compound; space group; method; reflectance at 450 nm [%]; reflectance at 550 nm [%]; reflectance at 633 nm [%]; reflectance at 650 nm [%]
Zr6ON5; C2/m, no. 12; DFT-r2SCAN; 75; 84; 87; 88
La2YGaN; P4/mmm, no. 123; DFT-r2SCAN; 46; 53; 54; 55
PrPdAl; P-62m; DFT-r2SCAN; 46; 52; 53; 54
Hf2ZrPd3; P4/mmm, no. 123; DFT-r2SCAN; 30; 58; 65; 65
PrPdPb; P-62m, no. 189; DFT-r2SCAN; 53; 46; 54; 56
BaPt2In; P63/mmc, no. 194; DFT-r2SCAN; 38; 52; 52; 52
CaPtZn2; Cmcm, no. 63; DFT-r2SCAN; 54; 65; 68; 68
BaMnC; P4/nmm; r2SCAN+rVV10; 30; 40; 44; 45
Mg14GaAl; P-6m2; DFT-r2SCAN; 89; 89; 89; 89
Au4Ga4Sn3; Immm, no. 71; DFT-r2SCAN; 80; 79; 80; 80
V4GeC2P; P-6m2, no. 187; DFT-r2SCAN; 44; 50; 53; 54
TiNbGe; I4/mmm, no. 139; DFT-r2SCAN; 44; 54; 59; 60
YAgAl4Ge2; R-3m, no. 166; DFT-r2SCAN; 52; 54; 49; 49
Sc2Hf2BiSb; I4mm; DFT-r2SCAN; 41; 38; 47; 48
Ho6Mn23; Fm-3m, no. 225; DFT-r2SCAN; 45; 53; 55; 55
CaMgAu4Sn2; R-3m; DFT-r2SCAN; 61; 68; 70; 71